Computed values

In2AlP3 (space group I-4m2) by HSE06 => κph at 300 K along the most thermally conductive direction, from the BTE at the HSE06 level 40.48 W/m-K
dolomite-type B2MgO6Sn by HSE06 => κph at 300 K along the most thermally conductive direction, from the BTE at the HSE06 level 15.94 W/m-K
Ra2TiSi2O8 (space group P4bm), temperature: 300 by HSE06 => κph at 300 K along the most thermally conductive direction, from the BTE at the HSE06 level 1.88 W/m-K, average isotopically pure lattice thermal conductivity at 300 K (BTE, HSE06) 1.60 W/m-K, four-phonon scattering fraction for heat-carrying phonons at 300 K (BTE, HSE06) 12.2 %, phonon MFP at 50% of cumulative κL at 300 K from the HSE06 Boltzmann transport equation 2.5 nm, aa component of the lattice thermal conductivity tensor at 300 K (phonon Boltzmann equation, DFT-HSE06) 1.88 W/m-K, phononic thermal conductivity κph parallel to the crystallographic b axis at 300 K from the BTE at the HSE06 level 1.88 W/m-K
wurtzstannite Cu2GeS4Zn, temperature: 300 by HSE06 => κph at 300 K along the most thermally conductive direction, from the BTE at the HSE06 level 8.11 W/m-K, average isotopically pure lattice thermal conductivity at 300 K (BTE, HSE06) 7.51 W/m-K, four-phonon scattering fraction for heat-carrying phonons at 300 K (BTE, HSE06) 14.0 %, phonon MFP at 50% of cumulative κL at 300 K from the HSE06 Boltzmann transport equation 167.2 nm, aa component of the lattice thermal conductivity tensor at 300 K (phonon Boltzmann equation, DFT-HSE06) 7.73 W/m-K, phononic thermal conductivity κph parallel to the crystallographic b axis at 300 K from the BTE at the HSE06 level 6.48 W/m-K